First-principles data

hexagonal SnGe (No. 194) was studied in MACE-MPA-0 (machine-learned potential), where its unit cell volume equals 100.3 Å³ and its number of atoms in the cell equals 4.

orthorhombic ZrNbN3 (No. 62) was studied in HSE06, where its unit cell volume (Z = 4) equals 212.2 Å³ and its volume per atom equals 10.61 Å³.

orthorhombic LaYAl2O6 (No. 44) was studied in PBE, where its unit cell volume (Z = 2) equals 216.1 Å³ and its volume per atom equals 10.81 Å³.

monoclinic Mg3InHf4Co6 (No. 6) was studied in PBEsol, where its unit-cell volume (14 atoms) equals 221.7 Å³.

Cs2AgRhCl6 (P-3m1) was studied in PBEsol, where its unit cell volume equals 285.8 Å³ and its number of formula units Z equals 1.

Within EAM (force field), tetragonal CoAl3 (No. 123) is found to have a conventional cell volume of 60.79 Å³, a number of atoms in the cell of 4 and a volume per atom of 15.20 Å³.

Within r²SCANh, monoclinic PbCd16Be7O24 (No. 6) is found to have a cell volume (48 atoms) of 606.2 Å³.

Within PBE+D3(BJ), monoclinic BiSbSeTe2 (No. 8) is found to have a volume of the unit cell of 615.8 Å³ and a number of formula units Z of 4.

trigonal K3NaW2O8 (No. 164) was studied in r²SCAN, where its volume of the conventional unit cell equals 238.8 Å³, its number of formula units Z equals 1 and its volume per atom equals 17.06 Å³.

orthorhombic Mg2Lu3In (No. 65) was studied in r²SCAN, where its unit cell volume (12 atoms) equals 301.7 Å³.

Within r²SCAN, Li6Nb2O7 (P-1) is found to have a unit cell volume (15 atoms) of 147.3 Å³ and a volume per atom of 9.820 Å³.

Within PBE, thortveitite (Sc2Si2O7) (C2/m) is found to have a cell volume V (22 atoms) of 259.4 Å³.

cubic NaSrYWO6 (No. 216) was studied in r²SCAN, where its unit cell volume equals 558.0 Å³, its number of atoms in the cell equals 40 and its volume per atom equals 13.95 Å³.

Within HSE06+D3, Zr3S2Se3Te (Cm) is found to have a unit cell volume (18 atoms) of 472.5 Å³.

monoclinic Al3BAsP3 (No. 8) was studied in r²SCAN, where its cell volume V equals 299.3 Å³ and its number of formula units Z equals 2.

orthorhombic Ba3ZrTi2O9 (No. 35) was studied in r²SCAN, where its unit cell volume equals 409.5 Å³ and its number of atoms in the cell equals 30.